Within GGA-PBE, CrFeBSb (Pmn21, no. 31) (remark: another spin order may be lower) is found to have a net magnetisation of 3.67 μB per formula unit.
cadmium zinc iridium telluride (Cd8Zn3IrTe12) (P1, no. 1) was studied in r²SCAN+rVV10, where its net magnetisation equals 1.00 μB per formula unit.